First-principles data

| crystal | symmetry | theory | remark | net magnetic moment [μB per formula unit] |
|---|---|---|---|---|
| BiSnCl5 | P21 | r2SCAN+rVV10 | - | 0.00 |
| VNbSc$_2$O$_7$ | Cm, no. 8 | vdW-DF-cx | another spin order may be lower | 2.00 |